Computed values

DyZnSi in P-6m2, No. 187; DFT-r2SCAN (remark: another spin order may be lower); net magnetic moment: 5.06 μB/formula unit
MnFe3Ga4 in P4/mmm; AM05 (remark: another spin order may be lower); total magnetic moment: 3.80 μB per formula unit
Ag3InGeO5 in C2/m; DFT-r2SCAN; magnetic moment: 0.00 μB per formula unit
CaVBr5Cl in P1, No. 1; r2SCANh (remark: another spin order may be lower); magnetic moment: 1.00 μB per formula unit